Calculated properties

crystal  space group  case  method  remark  result
Nb5Sb2Te2  C2/m  -  r2SCAN+rVV10  -  atomic volume 21.5 Å^3/atom
CuMoO₄-III  No. 2  -  HSE06  -  theoretical Eg 3.37 eV
LaBiCu2O2S2  P4mm  Mg on La's site  r2SCAN with HSE06 band edges  -  ε(0/-1) − Ev 0.02 eV; Ec − ε(0/-1) 1.40 eV
ordered Hg₀.₂₅Cd₀.₇₅Te  No. 121  iron substitutional on cadmium, site 2b at 0 0 0.5  r2SCAN+rVV10 with HSE06 band edges  -  no. of unpaired electrons for defect charge +1 5; no. of unpaired electrons for defect charge 0 4
Co1 Fe1 La2  No. 160  -  r2SCAN+rVV10  -  real relative permittivity (n² − k²) at 633 nm 1.3; imaginary part of the dielectric constant at a wavelength of 633 nm 25
YPt2In2  P-3m1  -  r2SCAN  -  lightness (L*) 80; color coordinate a* 2; colour coordinate b* 3; C* 3
F6 Mn1 Zn1  No. 163  -  r2SCAN+U  -  effective valence band density of states (300 K) 1.2e+21 cm^-3; energy separation to the next valence band of the same spin 0.00 eV; absolute VBM↑–VBM↓ separation 0.01 eV
Zr-terminated SrZrO₃(101)–Nb(110) interface  -  -  r2SCAN+rVV10 with HSE06 band edges  -  n-SBH 1.38 eV
H5 Na2 Sc1  No. 123  -  HSE06  -  density 1.239 g/cm3; ⟨dNN⟩ 2.142 Å; cell parameter a 5.876 Å; unit-cell edge length c 3.725 Å; mean distance between the scandium site and the 6 closest atoms 1.925 Å
Ge4 Pd3  No. 166  -  r2SCAN  -  compression modulus 121 GPa
Sr3UO2(TeO3)4  C2/c  -  r2SCAN  -  hull distance 0.0 meV/atom; cohesive energy 4.93 eV atom⁻¹; density 5.30 g/cm3; formation energy E_f calculated with spin–orbit coupling (SOC) -2.215 eV atom⁻¹
alpha-Al₂O₃  -  lanthanum substitutional on aluminum adjacent to an oxygen monovacancy  HSE06  -  total magnetic moment in charge state +2 0 μB; total magnetic moment in charge state +1 1 μB; total magnetic moment in charge state 0 0 μB; total magnetic moment in charge state -1 1 μB
Nb2 Pt3 Ru3  No. 47  -  r2SCAN  -  mean interband ε″ (800–2500 nm) 38
Cs3Ag2I  P4/mmm  -  PBEsol  -  compression modulus 10 GPa
brannerite-type MgV₂O₆  -  fluorine substitutional on oxygen, site 4i at 0.35 0 0.89  r2SCAN with HSE06 band edges  -  photoluminescence linewidth at 300 K for recombination of a valence-band hole with the defect in charge state 0 0.52 eV
CdAl4Sb4S  R3m  Al vacancy, site 3a at 0 0 0.79  HSE06  further charges may be stable  ε(-1/-2) − Ev 0.63 eV; Ec − ε(-1/-2) 0.72 eV; ε(-2/-3) − Ev 1.21 eV; Ec − ε(-2/-3) 0.13 eV
BN  F-43m  Si on B's site next to Si on B's site  HSE06  -  total magnetic moment in charge state +2 0 μB; total magnetic moment in charge state +1 1 μB; total magnetic moment in charge state 0 0 μB
α-quartz SiO₂  -  interstitial sodium  DD-RSH-CAM  further charges may be stable  zero-phonon line (ZPL) for hole capture at q = 0 9.74 eV; Franck–Condon relaxation energy on hole trapping by the 0 charge state 3.58 eV; average phonon energy for hole capture in charge state 0 66 meV; lower bound on the HR factor for hole capture at charge 0 54.6; classical activation energy for non-radiative capture of a hole by the defect with charge 0 2.65 eV; photoluminescence peak energy for radiative recombination of a valence-band hole with the defect in charge state 0 6.16 eV
F2 O2 Se2  No. 5  -  r2SCAN and r2SCAN+rVV10  -  largest linear electro-optic coefficient 21.2 pm/V; (n³r)_max 223 pm/V; largest electro-optic n³r normalised to the permittivity along the field 20.2 pm/V
As2 C1 P1 Ti4  No. 164  -  r2SCAN  -  Ti 3d contribution to N(EF) in states per eV per Ti atom 0.86; C 2p contribution to N(EF) in states per eV per C atom 0.066; As 4s contribution to N(EF) in states per eV per As atom 0.007; As 4p contribution to N(EF) in states per eV per As atom 0.13; P 3p contribution to N(EF) in states per eV per P atom 0.065
B3 Fe1 Ta1 (170) surface  No. 63  -  r2SCAN  -  work function 4.56 eV
As1 P1 Sn1 Zn1 (110) surface  No. 24  -  r2SCAN+rVV10  -  γ_surf 0.87 J m⁻²
Pt1 Se4 Te1  No. 12  niobium substitutional on tellurium  r2SCAN+rVV10 with HSE06 band edges  -  ε(+1/-1) − Ev 0.27 eV; Ec − ε(+1/-1) 0.15 eV
FrMnGaF6  Imma  -  HSE06  -  magnitude of the largest Mn magnetic moment within atomic spheres 4.23 μB